compound & space group & system & method & remark & result \\
\hline
BaRh2F12 & P-1 & Cl incorporated on the F sublattice (site 2 of 6), 1-in-24 replacement & r²SCAN+D3(BJ) & - & net magnetic moment of the simulation cell (spin only) 8 μB; highest spin moment of any atom 1.056 μB \\
La4MgRu & F-43m & - & r2SCAN & - & C11 63.5 GPa; C12 35.2 GPa; C44 16.2 GPa \\
Ag5InSn & C2/c & - & r2SCAN & - & theoretical density 9.53 g cm⁻³; decomposition energy ΔEd (compound minus competing phases) 41 meV/atom; energy of cohesion 2.84 eV atom⁻¹; density of states at the Fermi level 0.27 per eV per atom \\
YPSe2S2 & P-1 & - & r²SCAN+rVV10 & - & Y 4d orbital occupancy per atom 1.7; P 3p orbital occupancy per atom 2.9; Se 4p orbital occupancy per atom 4.4; occupied Se 4p band centre relative to the VBM -2.25 eV; S 3p orbital occupancy per atom 4.5; occupied S 3p band centre relative to the VBM -2.96 eV \\
beta-Ga2O3 & C2/m & Be incorporated on the Ga sublattice neighboring the Ga self-interstitial & HSE06 & Be_Ga–Ga_i(+2) has rearranged away from the named sites; shallow levels aren't counted & only stable charge state 2 e \\
InTiMoO6 & P42nm & - & r²SCAN+U & - & VB1–VB2 splitting in the spin channel of the VBM 0.00 eV \\
PrCuSe2 & P21/c & - & r2SCAN & - & conduction-band density-of-states effective mass 0.40 m₀; effective density of states at the conduction band edge at 300 K 6.4e+18 cm^-3; gap to the next-higher conduction band 0.91 eV; mh* 0.58 m₀; density-of-states mass md* for holes 0.78 m₀; VB effective density of states at 300 K 1.7e+19 cm^-3 \\
SrPbGeO4 & P212121 & - & r2SCAN & signs depend on the cell's orientation & piezoelectric constant d14 6.3 pC/N; piezoelectric constant d25 2.4 pC/N; piezoelectric constant d36 12.3 pC/N \\